Simulation summary

r2SCAN run on Ca4GaSb (space group Pnma) finished: quadrupole coupling size (Sb) = 91.6 MHz, highest NQR line (Sb) = 26.4 MHz
r2SCAN+rVV10 run on Al(001) on WSi2(001) (molybdenum disilicide structure) finished: work of separation = 2.60 J/m², work of adhesion (at most twice the metal's surface energy) = 2.39 J/m², contact angle = 0 degrees, spacing = 1.96 Å
r2SCAN+rVV10 run on RbThSe2F (space group P21/m) finished: shear modulus = 11.3 GPa, Young's modulus = 29.7 GPa, Poisson ratio = 0.31, density = 5.36 g/cm³, hydrostatic bulk modulus = 24.2 GPa, universal anisotropy index = 2.5
HSE06 run on Ca2NpMoO6 (space group P21/c) finished: calculated band gap = 1.6 eV
PET-OMat-S (machine-learned potential) run on Au5GaSn4 (space group P1), neutral Au-site vacancy (site 4 of 5), relative to the pure elements, supercell of 30 atoms finished: defect formation energy = 0.5 eV
r2SCAN run on olivine-type Mg2SiSe4 finished: rms displacement at 298 K (Se, a) = 0.101 Å, rms displacement at 298 K (Se, b) = 0.102 Å, rms displacement at 298 K (Se, c) = 0.092 Å
r2SCAN run on V3Si0.5Ga0.5 (space group Pm-3n), randomly substituted solid solution finished: mean sizes of spin moments in atomic spheres (V) = 0.54 μB
HSE06 run on non-crystalline O-Y (40 at.% Y, balance O), O-site vacancy, site-averaged (remark: this method failed its lab check; a learned potential made the glass) finished: transition level above valence band (-1/-2) = 4.78 eV, transition level below conduction band (-1/-2) = 0.41 eV
r2SCAN run on FePd6Au (space group P4/mmm) finished: density = 12.36 g/cm³, energy above competing phases = 4 meV/atom, cohesive energy = 4.21 eV/atom, states at Fermi level = 0.77 per eV per atom
MACE-MPA-0+D3(BJ) (machine-learned potential) run on InAl4P2As3 (space group Imm2) (remark: without LO-TO splitting) finished: top optical phonon = 418 cm-1
PBEsol run on Zr3Ir2NiZnAl2 (space group Amm2), cell parameters taken from Ti3Ir2NiZnAl2 finished: phonon-limited resistivity at 300 K = 66 μΩ cm
r2SCAN+rVV10 run on Rb2PbP2S6 (space group R-3m) finished: distance to the next valence band = 0.03 eV
r2SCAN run on TiTa2WN4 (space group P3m1), (11-20) face, slab thickness = 5.8 Å finished: mean distance to the nearest neighbour = 2.064 Å, distance between the film's outermost nuclei = 4.244 Å, shortest distance between two atoms = 1.971 Å
r2SCAN with HSE06 band edges run on Y2ZnS4 (space group Pnma), Y on Zn's site, in the growth that favours it most finished: formation energy with Fermi level at valence band top (charge +1) = -1.09 eV
r2SCAN run on Ca2Ni2GeSi (space group P4mm) finished: electrons per atom (filled shells, Si 3p) = 3.6, band centre from the Fermi level (filled shells, Si 3p) = -2.95 eV
r2SCAN+rVV10 run on InGaP2(001) [P-4m2] [zincblende (100)] on GaP(100) [F-43m], coincidence cell 2 finished: shortest distance across = 2.35 Å, interface dipole = 0.00 eV
HSE06 run on wurtzite AlN, Al-site C finished: zero phonon line (hole capture at charge 0) = 3.97 eV, relaxation energy (hole capture at charge 0) = 1.44 eV, mean phonon energy (hole capture at charge 0) = 74 meV, lower bound on the Huang Rhys factor (hole capture at charge 0) = 19.5, classical barrier to nonradiative capture (hole capture at charge 0) = 1.11 eV, emission peak if radiative (hole capture at charge 0) = 2.53 eV
r2SCAN run on Pd7Pt2 (space group P-31m) finished: volume = 15 Å³/atom
r2SCAN run on Sr4ZnIr3O12 (space group P-1) finished: mean Bader basin volume (Sr) = 15.4 Å³, mean Bader basin volume (Zn) = 8.0 Å³, mean Bader basin volume (Ir) = 11.6 Å³, mean Bader basin volume (O) = 11.8 Å³
r2SCAN+rVV10 run on CdH2I2 (space group I4/mcm) finished: field gradient Vzz (I) = -39.7 ×10²¹ V/m², field gradient's asymmetry (I) = 0.10, quadrupole coupling size (I) = 661 MHz, highest NQR line (I) = 198 MHz
PBEsol run on Sr2AgHgBi2 (space group P3m1), +1.5% (0001) biaxial strain finished: volume = 30 Å³/atom
HSE06 run on Rb3Pu3SnSe8 (space group R-3m) finished: calculated band gap = 0.1 eV
r2SCAN+rVV10 run on Rb4OCl (space group C2/c) finished: quadrupole coupling size (Cl) = 1.47 MHz, highest NQR line (Cl) = 0.744 MHz
r2SCAN run on La4PdSn (space group P21/m) finished: resistivity times mean free path along worst axis = 33.4 ×10⁻¹⁶ Ω m²